Calculated properties

[r2SCAN+rVV10] CdHg3H4 in Immm: resistivity times mean free path along worst axis = 752 ×10⁻¹⁶ Ω m²
[r2SCAN+rVV10] CrNiSe4 in P2/m: resistivity times mean free path along worst axis = 44.6 ×10⁻¹⁶ Ω m²